Simulation summary

Task: estimate the r2SCAN+rVV10 result for calcium hydroxide (Ca(OH)2) (space group P-3m1).
Answer: energy above hull 0.0 meV/atom, cohesive energy 4.57 eV/atom and density 2.34 g/cm³
In experiments on Ca(OH)2 (P-3m1), the cohesive energy is 2097.9 kJ/mol (298 K, standard enthalpy of atomisation) and the density is 2240 kg/m³, or 2.24 g/cm³ (hexagonal, 298 K).

Q: What does DFT-r2SCAN give for LiMgSb (space group P63mc)?
A: The volume is 24.3 Å³/atom.

Q: What does DFT-PBEsol give for HgMn2S2Te (space group I-4m2) (remark: not the ground state)?
A: The density of states within about 0.2 eV of the Fermi level is 0.388 states/eV per atom, the spin polarisation near the Fermi level is -34.41 % and the largest spin moment on one atom is 4.194 μB.

Task: estimate the DFT-r2SCAN result for the (100) surface of Ti3GaN (space group P4/mbm) (14.1 Å film).
Answer: mean distance to the nearest neighbour 2.151 Å, distance between the film's outermost nuclei 13.27 Å and shortest distance between two atoms 1.866 Å

Q: What does DFT-HSE06 give for CaZnF4 (space group I41/amd)?
A: The calculated least direct gap is 7.33 eV and the calculated band gap with spin-orbit coupling is 7.31 eV.

Task: estimate the r2SCAN+rVV10 with HSE06 band edges result for sulfur incorporated on the bromine sublattice in potassium hexabromoselenate (K2SeBr6) (space group P4/mnc) (defect on 4e at 0, 0, 0.24, at the chemical potentials of the phases the host would decompose to).
Answer: formation energy with Fermi level at valence band top (charge +1) 0.68 eV, formation energy with Fermi level at valence band top (charge 0) 1.11 eV and formation energy with Fermi level at valence band top (charge -1) 2.26 eV

Q: What does DFT-r2SCAN give for MoCaSr2O6 (space group Fm-3m)?
A: The energy above hull is 68 meV/atom, the cohesive energy is 5.70 eV/atom and the density is 4.82 g/cm³.

Q: What does r2SCAN + spin-orbit coupling give for ZnLaRbS3 (space group Cmcm)?
A: The r2SCAN gap with the coupling is 3.07 eV.

Task: estimate the DFT-r2SCAN result for CaLaPd5Ge2 (space group P4/mmm).
Answer: interband ε2 (0.5 eV) 47, interband ε2 (0.75 eV) 46, interband ε2 (1 eV) 31, interband ε2 (1.25 eV) 23, interband ε2 (1.5 eV) 18 and interband ε2 (2 eV) 19

Task: estimate the DFT-r2SCAN result for HfMo2 on AlGaAs2(110).
Answer: interface energy 0.53 J/m²

Task: estimate the r2SCAN+rVV10 result for Y2PS (space group R-3m).
Answer: bulk modulus 95 GPa

Q: What does DFT-r2SCAN give for Ag3Pd6Ge (space group P21/m)?
A: The states at the Fermi level is 0.38 per eV per atom.

Q: What does DFT-r2SCAN give for BaAl4O7 (space group Pnma)?
A: The electron Frohlich coupling is 3.84, the electron polaron binding is 156 meV, the electron polaron mass is 1.0 m_e, the hole Frohlich coupling is 19.5 and the mean longitudinal polar phonon is 38 meV.

Task: estimate the Boltzmann equation in r2SCAN result for GaLaTeO6 (space group P312) (temperature: 300).
Answer: mean lattice thermal conductivity at 300 K by the Boltzmann equation in r2SCAN 7.19 W/(m K), lattice thermal conductivity in r2SCAN at 300 K in the worst direction 6.50 W/(m K), ratio of the best direction's lattice thermal conductivity to the worst's at 300 K by the Boltzmann equation in r2SCAN 1.16, mean width of the phonons, as a share of their frequency, at 300 K by the Boltzmann equation in r2SCAN 1.49 % and share of the lattice thermal conductivity that is tunnelling between modes at 300 K by the Boltzmann equation in r2SCAN 3.11 %

Q: What does r2SCAN+rVV10 give for Cs2RbGaBr4 (space group Imma)?
A: The nearest neighbours (Ga–Br) is 3.22 Å, the nearest neighbours (Rb–Br) is 3.37 Å and the nearest neighbours (Cs–Br) is 3.51 Å.

Task: estimate the r2SCAN+rVV10 result for KTl2LaBr6 (space group P21/c).
Answer: field gradient Vzz (K) 0.92 ×10²¹ V/m², field gradient's asymmetry (K) 0.18, quadrupole coupling size (K) 1.34 MHz, highest NQR line (K) 0.675 MHz, field gradient Vzz (Tl) 5.56 ×10²¹ V/m² and field gradient's asymmetry (Tl) 0.61

Q: What does DFT-HSE06 give for Zn4Cu2Sr9O14 (space group C2/m)?
A: The calculated band gap is 3.63 eV.

Task: estimate the DFT-r2SCAN result for Zr3N2S (space group P63/mmc).
Answer: colour CIELAB (L*) 89, colour CIELAB (a*) -2, colour CIELAB (b*) 6 and colour CIELAB (C*) 6

Q: What does DFT-r2SCAN give for Cu2SF (space group Imma)?
A: The mean Bader charge (Cu) is 0.77 e, the mean Bader charge (S) is -0.76 e and the mean Bader charge (F) is -0.77 e.

Task: estimate the DFT-PBEsol result for Ti2ZrBa3O9 (space group P-3m1).
Answer: calculated smallest direct gap 2.274 eV

Task: estimate the r2SCAN+U shifted to the HSE06 gap result for PtFeLa2O6 (space group P-1).
Answer: refractive index at long wavelengths 2.45, electronic permittivity 6.02, refractive index at 589 nm 2.72, birefringence at long wavelengths 0.089, birefringence at 589 nm 0.230 and onset of direct absorption at 1 per μm 2.25 eV

Task: estimate the DFT-r2SCAN result for Co4WTi5 (space group P4/mmm) (at a pressure of 2.5 GPa).
Answer: lattice constant a 3.018 Å, lattice constant c 14.66 Å, density 8.191 g/cm³, mean distance to the nearest neighbour 2.571 Å, shortest distance from Ti to its first shell of neighbours 2.530 Å and longest distance from Ti to its first shell of neighbours 3.210 Å

Q: What does r2SCAN+U+rVV10 give for NaMnInCl4 (space group P21/m)?
A: The electron density of states mass is 2.0 m_e, the effective density of conduction states at 300 K is 7.3e+19 per cm³, the distance to the next conduction band of its spin is 0.00 eV, the hole mass is 1.7 m_e, the hole density of states mass is 3.8 m_e and the effective density of valence states at 300 K is 1.9e+20 per cm³.

Task: estimate the r2SCAN shifted to the HSE06 gap + spin-orbit coupling result for PbCl2-type ytterbium dihydride.
Answer: refractive index at long wavelengths 3.23, electronic permittivity 10.4, refractive index at 589 nm 4.48, birefringence at long wavelengths 0.115, birefringence at 589 nm 0.369 and onset of direct absorption at 1 per μm 1.69 eV